Calculations on KLi₂Ga₂Ge₂ (R3̄m) with DFT (r2SCAN) yield a potassium 3p occupation number per atom of 6.0, a band center ε_3p − E_F of occupied K states of -14.92 eV, a gallium 4s occupation number per atom of 1.1, a band center ε_4s − E_F of occupied Ga states of -6.98 eV, a gallium 4p occupation number per atom of 2.4 and a band center ε_4p − E_F of occupied Ga states of -3.59 eV.
With DFT (PBEsol), we obtain for a CeNiZn(101̄0) slab (P6̄2m) (t_film = 11.9 Å) a magnetic moment per atom of 0.10 μB/atom.
With DFT (r2SCAN), we obtain for Sr₇Pd₄O₁₅ (Pc) an effective mass of holes in the c direction of 2.9 m_0 and an effective mass of holes normal to the (100) plane of 34 m_0.
With hybrid DFT (HSE06), we obtain for YAuGeTe₃ (P2₁/m) a calculated bandgap energy of 0.89 eV.
Calculations on Sc₂TeSe₂ (Immm) with G₀W₀@r2SCAN (with r2SCAN's spin-orbit coupling added) yield a calculated lowest direct G₀W₀ quasiparticle gap including SOC of 2.39 eV and a lowest direct bandgap relative to the fundamental bandgap (one-shot GW with spin-orbit interaction) of 0.66 eV.
With DFT (r2SCAN), we obtain for a NaSr₂Ga₇(011) slab (C222) (remark: on (011), next to Ga, Na and Sr) a r2SCAN activation energy for H₂ dissociation from the gas phase of 0.588 eV, a H₂ dissociation barrier relative to the adsorbed molecule at the r2SCAN level of 0.68 eV, a H₂ dissociation TS energy (r2SCAN) of 0.59 eV and a r2SCAN energy of H₂ fragments coadsorbed on neighboring sites of 0.26 eV.
With hybrid DFT (HSE06), we obtain for CaHfV₂O₈ (I4̄m2) a calculated bandgap energy of 4.09 eV.
Calculations on ScZr₄In (Cmmm) with DFT (r2SCAN) yield a nearest-neighbour Sc–In distance of 3.11 Å and a first-neighbor distance r(Zr–Zr) of 3.11 Å.